Calculated properties

| Crystal | Symmetry | System | Functional | 5 nm particle formation energy from slabs optimized with a machine learning potential rather than DFT [eV per atom] |
|---|---|---|---|---|
| Bi2GeO5 | No. 36 | face: (1 0 0) | r2SCAN+rVV10, with faces that a learned potential relaxed and DFT didn't | -1.489 |